Simulation summary

At the DFT (r2SCAN) level, CaZrGeO5 (P-1) shows a one-dimensional rms displacement of Ca atoms at 298 K of 0.104 Å, a one-dimensional rms displacement of Zr atoms at 298 K of 0.067 Å, a one-dimensional rms displacement of Ge atoms at 298 K of 0.067 Å and a one-dimensional rms displacement of O atoms at 298 K of 0.090 Å.
According to DFT (r2SCAN), Ca2(C2O4)Cl2·2H2O (C2/m) has a one-dimensional rms displacement of Ca atoms at 298 K of 0.096 Å, a one-dimensional rms displacement of H atoms at 298 K of 0.175 Å, a one-dimensional rms displacement of C atoms at 298 K of 0.090 Å, a one-dimensional rms displacement of O atoms at 298 K of 0.109 Å and a one-dimensional rms displacement of Cl atoms at 298 K of 0.115 Å.
At the DFT (r2SCAN) level, L21 Fe2NbAl shows a one-dimensional rms displacement of Fe atoms at 298 K of 0.054 Å, a one-dimensional rms displacement of Nb atoms at 298 K of 0.050 Å and a one-dimensional rms displacement of Al atoms at 298 K of 0.060 Å.
At the r2SCAN+rVV10 level, alpha-MgCl2 shows a one-dimensional rms displacement of Mg atoms at 298 K of 0.124 Å and a one-dimensional rms displacement of Cl atoms at 298 K of 0.120 Å.
According to r2SCAN+rVV10, Ba(OH)2·H2O (Pmc21) has a one-dimensional rms displacement of Ba atoms at 298 K of 0.106 Å, a one-dimensional rms displacement of O atoms at 298 K of 0.137 Å and a one-dimensional rms displacement of H atoms at 298 K of 0.183 Å.
According to DFT (r2SCAN), Gd3CdAlS7 (P63) has a one-dimensional rms displacement of Gd atoms at 298 K of 0.095 Å, a one-dimensional rms displacement of Cd atoms at 298 K of 0.099 Å, a one-dimensional rms displacement of Al atoms at 298 K of 0.090 Å and a one-dimensional rms displacement of S atoms at 298 K of 0.092 Å.
At the r2SCAN+U level, Ti2VO4 (Fdd2) shows a one-dimensional rms displacement of Ti atoms at 298 K of 0.063 Å, a one-dimensional rms displacement of V atoms at 298 K of 0.062 Å and a one-dimensional rms displacement of O atoms at 298 K of 0.071 Å.
At the DFT (r2SCAN) level, Zn3(AsO4)2 (P21/c) shows a one-dimensional rms displacement of Zn atoms at 298 K of 0.097 Å, a one-dimensional rms displacement of As atoms at 298 K of 0.074 Å and a one-dimensional rms displacement of O atoms at 298 K of 0.104 Å.
According to DFT (r2SCAN), Mg2ScNbO6 (R3) has a one-dimensional rms displacement of Mg atoms at 298 K of 0.074 Å, a one-dimensional rms displacement of Sc atoms at 298 K of 0.064 Å, a one-dimensional rms displacement of Nb atoms at 298 K of 0.057 Å and a one-dimensional rms displacement of O atoms at 298 K of 0.073 Å.
At the r2SCAN+U level, SrCo2O4 (P21/m) shows a one-dimensional rms displacement of Sr atoms at 298 K of 0.066 Å, a one-dimensional rms displacement of Co atoms at 298 K of 0.050 Å and a one-dimensional rms displacement of O atoms at 298 K of 0.065 Å.
According to DFT (r2SCAN), BaBiAlO4 (P21/m) has a one-dimensional rms displacement of Ba atoms at 298 K of 0.107 Å, a one-dimensional rms displacement of Bi atoms at 298 K of 0.107 Å, a one-dimensional rms displacement of Al atoms at 298 K of 0.099 Å and a one-dimensional rms displacement of O atoms at 298 K of 0.129 Å.
According to DFT (r2SCAN), L12 HfAl3 (Pm-3m) has a one-dimensional rms displacement of Hf atoms at 298 K of 0.063 Å and a one-dimensional rms displacement of Al atoms at 298 K of 0.077 Å.